First-principles data

DFT (PBEsol) gives AlGa2AsP2 (space group C222_1, orthorhombic) a conventional cell volume of 504.3 Å³, a number of atoms in the cell of 24 and a volume per atom of 21.01 Å³.

MS-B86bl gives InRe5 (space group Cmmm, orthorhombic) a conventional cell volume (12 atoms) of 184.0 Å³ and a volume per atom of 15.33 Å³.

r2SCAN meta-GGA predicts that Mg2Ge3O8 (space group P6_3mc, hexagonal) has a conventional cell volume (26 atoms) of 266.8 Å³.

DFT (PBEsol) gives NiTaTi2 (space group Ama2, orthorhombic) a conventional cell volume (Z = 4) of 238.6 Å³.

DFT (PBEsol) gives TiCsO6I (space group C2, monoclinic) a conventional cell volume (Z = 2) of 312.1 Å³.

PET-OMat-S (machine-learned potential) predicts that Co2CuSrF8 (space group Cmmm, orthorhombic) has a conventional cell volume (24 atoms) of 336.4 Å³.

DFT-LDA gives Mn7Ru (space group Im-3m) (remark: doubtful) a conventional cell volume (16 atoms) of 170.5 Å³.

DFT (PBEsol) predicts that Mo2Hf2CN2 (space group Imm2, orthorhombic) has a conventional cell volume of 168.3 Å³ and a number of atoms in the cell of 14.

DFT-LDA gives Cu4IrNb (space group F-43m, cubic) a conventional cell volume of 291.9 Å³ and a number of formula units Z of 4.

HSE06 hybrid DFT predicts that cobalt monosilicide (space group Pnma, orthorhombic) has a conventional cell volume (8 atoms) of 89.10 Å³.

optB88-vdW predicts that Al2Au2Cd2Sr (space group R-3m, rhombohedral) has a conventional cell volume (hexagonal axes) of 478.2 Å³ and a number of formula units Z of 3.

PET-OMAD-S (machine-learned potential) predicts that SnPt4Ti4Si3 (space group I-42m, tetragonal) has a conventional cell volume of 415.1 Å³, a number of formula units Z of 2 and a volume per atom of 17.30 Å³.